Calculated properties

r2SCAN run on CaW2O6 in Pmn21, #31 finished: states at Fermi level with spin-orbit coupling = 0.24 per eV per atom, cohesive energy with spin-orbit coupling = 6.35 eV/atom
r2SCAN run on CaPbWO6 in P312, on the lattice of SrPbWO6 finished: computed band gap = 1.90 eV
HSE06 + spin-orbit coupling run on SrTaSbO6 in P-31c, #163, hole-type charge carriers (remark: The holes are so heavy that they may hop rather than move in bands, which the calculation assumes) finished: Seebeck coefficient at 900 K (doping 1e+18 per cm³) = 895 μV/K, Seebeck coefficient at 900 K (doping 1e+19 per cm³) = 696 μV/K, Seebeck coefficient at 900 K (doping 1e+20 per cm³) = 498 μV/K, Seebeck coefficient at 900 K (doping 1e+21 per cm³) = 300 μV/K
r²SCAN+rVV10 with HSE06 band edges run on single-layer HfSe2 contacted by Nb(100) (remark: this method failed a lab check: a barrier's change between two contacts, against spectra) finished: electron barrier = 0.381 eV, hole barrier = 0.756 eV
r2SCAN run on Ca2Mg2As3 in C2/m, #12, (100) surface, outermost layer Ca, subsurface As, from the bulk band edges finished: surface electron affinity = 1.62 eV
r2SCAN run on Mo4Co2C in Fd-3m, #227 finished: formation energy = -0.01 eV per atom
r2SCAN run on Ca3Zn8In3 in Immm, #71 (remark: metallic, and in good metals electrons carry most of the heat) finished: bulk over shear modulus = 1.89, longitudinal sound speed = 4.12 km/s, transverse sound speed = 2.30 km/s, mean sound speed = 2.56 km/s, Debye temperature = 279 K, minimum lattice thermal conductivity = 0.65 W/(m K)
r²SCAN+rVV10 run on SmB6O8[B(OH)3](OH)5 in P-1 (remark: 4f levels left out) finished: gap slope with pressure = 133 meV/GPa, computed gap slope with log volume = -4.55 eV, computed least direct gap slope with log volume = -4.58 eV, hydrostatic bulk modulus = 34.2 GPa
HSE06+BSE run on HfO2 in Pca21, +2% biaxial strain in the (100) plane, other dimensions held finished: binding energy of the lowest direct exciton = 0.693 eV, energy of the lowest bright exciton = 5.555 eV, refractive index at 589 nm with excitons = 2.248 [experiment: unstrained HfO2 (phase not stated): refractive index 1.95 (infrared)]
r2SCAN run on LaY3S6 in P21/m, #11 finished: isochoric specific heat at 298 K = 0.385 J/(g K)
WC run on Cu2C2N2SeS in P3m1, #156, 1:1 superlattice (remark: doubtful: it includes the strain energy of another functional's geometry) finished: formation energy = 0.26 eV per atom
r²SCAN+U run on aeschynite-type YCrWO6, T = 300 K finished: lattice thermal conductivity (a) = 7.1 W/(m K), lattice thermal conductivity (b) = 8.3 W/(m K), lattice thermal conductivity (c) = 9.6 W/(m K)